Computed values

With DFT-r2SCAN, we obtain for La3Pd3Ge8 (space group C2/m) a CIELAB lightness L* of 79, an a* (CIELAB colour) of 0.00, a CIELAB b* of 3 and a C*ab of 3.

Calculations on Er₈CoGa₃ (space group P6₃mc) with DFT-r2SCAN yield an Er 5d orbital occupancy per atom of 2.1, a centre of gravity of the occupied Er 5d states with respect to the Fermi energy of -1.73 eV, a Co 3d orbital occupancy per atom of 7.9, a centre of gravity of the occupied Co 3d states with respect to the Fermi energy of -1.68 eV, a Ga 4s orbital occupancy per atom of 1.2 and a centre of gravity of the occupied Ga 4s states with respect to the Fermi energy of -6.51 eV.

With DFT-r2SCAN, we obtain for LaCe3Y2N6 (space group C2/m) a maximum ρλ over the transport axes of 43.3 ×10⁻¹⁶ Ω m².

With r²SCAN+rVV10, we obtain for a BiOBr (001)/InAs (100) junction an interface separation energy of 0.22 J m⁻² and a minimum distance across the interface d_min of 3.38 angstrom.

Calculations on Na₂TeBr₆ (space group R-3) with r²SCAN+rVV10 yield a pressure derivative of the band gap of -96.3 meV/GPa, a calculated volume deformation potential of the band gap aV of 1.30 eV, a calculated direct-gap volume deformation potential aV of 0.83 eV and a bulk modulus of 13.5 GPa.

Calculations on C₉H₇FO₄ (space group P-1) with r²SCAN+rVV10 yield a distance between the nearest hydrogen and oxygen atoms of 1.01 angstrom, a distance between the nearest carbon and hydrogen atoms of 1.08 angstrom, a distance between the nearest carbon and oxygen atoms of 1.21 angstrom, a distance between the nearest carbon and fluorine atoms of 1.34 angstrom and a first-neighbor distance r(C–C) of 1.38 angstrom.

With r²SCAN+rVV10, we obtain for an AgInO₂ (01-12)/CdZnTe₂ (001) [zincblende (100)] junction an interface separation energy of 0.78 J m⁻², a minimum distance across the interface d_min of 1.97 angstrom and an interface dipole barrier of -0.16 eV.

With DFT-r2SCAN, we obtain for LiTlOs₂O₈ (space group C2/m) an Os-site μ_spin magnitude (incl. SOC) of 0.29 μB and a spin contribution to the total magnetic moment with SOC of 1.96 μB per formula unit.

With G0W0+BSE, we obtain for In2IClBr4 (space group P1) an exciton binding energy (lowest direct state) of 0.974 eV and a n(589 nm) with excitonic effects of 2.120.

Calculations on Pr (0001) on SnS (100) with r²SCAN+rVV10 with HSE06 band edges (remark: this method failed a lab check: a barrier's change between two metals on one substrate; 4f levels left out) yield a Schottky barrier height for holes of 1.10 eV.

Calculations on Ti₂SnO₄ (space group Cmmm) with r²SCAN+U+rVV10 (remark: the magnetic order is undecided) yield a largest atomic magnetic moment of 0.24 μB, a net magnetization of 0.01 T, a magnitude of the spin polarisation P at the Fermi energy of 26 % and an energy advantage of parallel spin alignment over the best alternative arrangement of 0.0 meV per magnetic atom.

With DFT-HSE06, we obtain for Si substituting for Ga (Si_Ga) in ZnGa₃ON₃ (space group P1) (site 1a at 0.16 0.83 0.75) (remark: further charges may be stable) a donor level (+/0) above Ev of 2.58 eV and a donor level (+/0) below Ec of 0.03 eV.

With DFT-r2SCAN, we obtain for Ta5V (space group Cmcm) a ħω_p (intraband, unscreened) of 2.84 eV, a lowest principal unscreened plasma frequency of 2.07 eV, a first (lowest) plasmon energy of 21.77 eV, a fraction of incident sunlight absorbed by an opaque specimen of 39 %, a visible light transmittance of a 10 nm film of 12 % and a spectral width of the hyperbolic regime of 0.00 eV.

Calculations on LiPd₂In (space group Fm-3m) (on the lattice of ZrPd2In) with rMS-RPBEl yield a near-Fermi-level density of states (DOS, window half-width ≈ 0.2 eV) of 0.466 states/eV per atom and a Fermi-surface average of vF of 6.979 10⁵ m/s.

Calculations on a ThN (100)/Ho (10-10) junction with r²SCAN+rVV10 yield an interface separation energy of 1.95 J m⁻², a minimum distance across the interface d_min of 2.42 angstrom and a Φ(ThN) − Φ(Ho) of -1.02 eV.

With r²SCAN+U+rVV10, we obtain for nickel perrhenate (space group C2/m) an energy above hull (E_hull) of 0.0 meV per atom, a calculated density of 5.94 g/cm^3 and a formation energy per atom including spin-orbit coupling of -1.690 eV/atom.